Calculated properties

base-centered orthorhombic (BCO) NiTi, -1.5% biaxial strain in the (001) plane, other dimensions held by PBEsol → density of states within about 0.2 eV of the Fermi level 0.675 states/eV per atom, mean Fermi velocity 2.142 10⁵ m/s, energy relative to the unstrained cell 6.732 meV/atom, mean in-plane stress, positive in tension -5.652 GPa
Sc4GeSe2 (space group Cmcm) by r²SCAN → states at the Fermi level 0.65 per eV per atom
ordered Sc0.25Ga0.75N (space group Cm), vanadium on the scandium site by r2SCAN with HSE06 band edges (remark: further charges may be stable) → zero phonon line (hole capture at charge +1) 1.84 eV, relaxation energy (hole capture at charge +1) 0.56 eV, mean phonon energy (hole capture at charge +1) 82 meV, lower bound on the Huang Rhys factor (hole capture at charge +1) 6.8, classical barrier to nonradiative capture (hole capture at charge +1) 0.73 eV, emission peak if radiative (hole capture at charge +1) 1.28 eV
RhSbSe (space group P2_13), at 300 K by r²SCAN → median free path (heat carriers) 87 nm, median speed (heat carriers) 2.6 km/s, median lifetime (heat carriers) 31 ps
Ba3ZnON2 (space group P4/mmm), lithium on the zinc site (LiZn) by HSE06 → transition level above valence band (0/-1) 0.33 eV, transition level below conduction band (0/-1) 0.96 eV
C6H4Cl2N2O (space group C2/c) by r2SCAN+rVV10 → mean Bader basin volume (C) 8.3 Å³, mean Bader basin volume (H) 4.8 Å³, mean Bader basin volume (O) 17.5 Å³, mean Bader basin volume (N) 14.2 Å³, mean Bader basin volume (Cl) 28.3 Å³
Ca3SiO (space group Imma), interstitial hydrogen (H_i) by DD-RSH-CAM → transition level above valence band (+1/0) 0.50 eV, transition level below conduction band (+1/0) 0.00 eV
Ba6NiAg (space group P-31c) by PBEsol → density of states within about 0.4 eV of the Fermi level 0.968 states/eV per atom, shear modulus (Hill average) 7.17 GPa, Young's modulus (Hill average) 18.12 GPa, elastic constant C11 22.86 GPa, elastic constant C12 7.87 GPa, elastic constant C13 7.06 GPa
NbPt2 (space group Immm), (110) surface, 6.8 Å film by r2SCAN+SOC → work function 4.8 eV
V4ZnAlC2 (space group P-6m2) by r²SCAN → formation energy -0.5 eV per atom
MgCu4P2 (space group P4_2/mnm) by r²SCAN → calculated band gap 0.0 eV
ordered HgS0.5Te0.5 (space group Pmn2_1), at 1.5 GPa by Stillinger-Weber (force field) → lowest optical phonon at the zone centre (negative if imaginary) 39.17 cm⁻¹
Sm-type Ho by r²SCAN → resistivity times mean free path along worst axis 59.6 ×10⁻¹⁶ Ω m²
Rb5RuO4F2 (space group Amm2) by r²SCAN → mean Bader basin volume (Rb) 26.3 Å³, mean Bader basin volume (Ru) 14.5 Å³, mean Bader basin volume (O) 18.8 Å³, mean Bader basin volume (F) 18.5 Å³
delafossite CuGaO2 by r²SCAN → distance to the next valence band 0.71 eV
ScMnNi (space group Imma) by r²SCAN → field gradient Vzz (Sc) 1.90 ×10²¹ V/m², field gradient's asymmetry (Sc) 0.43, quadrupole coupling size (Sc) 10.1 MHz, highest NQR line (Sc) 2.13 MHz, field gradient Vzz (Mn) -4.35 ×10²¹ V/m², field gradient's asymmetry (Mn) 0.30
ordered Ca2In0.5Al0.5 (space group C2/c) by r²SCAN → states at the Fermi level 0.42 per eV per atom
Ca3Fe3SbSi2O14 (space group P321) by r2SCAN+U → Curie Weiss temperature -102 K
CoGeAsO6 (space group C2/c) by r2SCAN+U → quadrupole coupling size (Ge) 11.9 MHz, highest NQR line (Ge) 1.99 MHz, field gradient Vzz (As) 2.05 ×10²¹ V/m², field gradient's asymmetry (As) 0.77, quadrupole coupling size (As) 15.4 MHz, highest NQR line (As) 8.45 MHz
(01-15) ordered Ca2Ge0.5Si0.5 surface (space group R-3m), Ca-terminated, with Si beneath, from the bulk band edges by r²SCAN → surface ionization energy 3.5 eV
FrRb2Ag3Bi2 (space group R-3m) by HSE06 → density 6.255 g/cm³, mean distance to the nearest neighbour 3.240 Å, lattice constant a 6.642 Å, lattice constant c 23.67 Å, mean distance from the Bi site to its 3 nearest neighbours 2.797 Å
Na3Sr3AsSb2 (space group P-62m), on the lattice of Na3Ba3AsSb2 by r2SCAN+D4+SOC → calculated band gap 1.2 eV
VCu (space group P4/mmm) by r²SCAN (remark: without LO-TO splitting) → highest zone-center phonon 288 cm⁻¹
defect chalcopyrite MnGa2S4, temperature: 300, mass of: S, mass: 79.0 by Boltzmann equation in the hybrid HSE06, with S's mass set to 79 (remark: without scattering by spins) → mean lattice thermal conductivity at 300 K by the Boltzmann equation in HSE06, with one element's mass changed 8.17 W/(m K), lattice thermal conductivity in its best direction at 300 K by the Boltzmann equation in HSE06, with one element's mass changed 10.13 W/(m K), lattice thermal conductivity in its worst direction at 300 K by the Boltzmann equation in HSE06, with one element's mass changed 7.19 W/(m K), ratio of the best direction's lattice thermal conductivity to the worst's at 300 K by the Boltzmann equation in HSE06, with one element's mass changed 1.41, mean lattice thermal conductivity with one isotope of each element at 300 K by the Boltzmann equation in HSE06, with one element's mass changed 8.25 W/(m K), lattice thermal conductivity along a at 300 K by the Boltzmann equation in HSE06, with one element's mass changed 7.19 W/(m K)
CaAlIO6 (space group P312) by HSE06 → calculated least direct gap 5.20 eV
scheelite-type YVO4 by r2SCAN shifted to the HSE06 gap → refractive index at 589 nm (across c) 2.26, refractive index at 589 nm (along c) 2.14; vs experiment: YVO4 (I41/amd): refractive index = 1.96 (single crystal, in the basal plane, typical value); YVO4 (zircon type, I41/amd): refractive index = 2.2154 (single crystal, at 630 nm, along c)
ordered InP0.5As0.5 (space group Pm), +0.8% biaxial strain in the (001) plane by PBEsol (remark: doubtful: the gap is so narrow that the bands may be crossed or inverted) → calculated band gap 0.0 eV
Y2SnSe4 (space group C2/m) by HSE06 + SOC → undoped Seebeck coefficient (600 K) -116 μV/K, undoped Seebeck coefficient (900 K) -106 μV/K
Na3BiNi2O6 (space group C2/m) by r2SCAN+U → bulk modulus 111 GPa
Sr2Pd3Ga9 (space group C2/c) by r²SCAN → states at the Fermi level 0.19 per eV per atom
KNO3 phase II, mobile electrons by r2SCAN + SOC → highest power factor over relaxation time (300 K) 5.5 ×10¹⁰ W/(m K² s), highest power factor over relaxation time (600 K) 13 ×10¹⁰ W/(m K² s), highest power factor over relaxation time (900 K) 19 ×10¹⁰ W/(m K² s)
YAlI4 (space group C2/m) by rVV10 → volume 41 Å³ per atom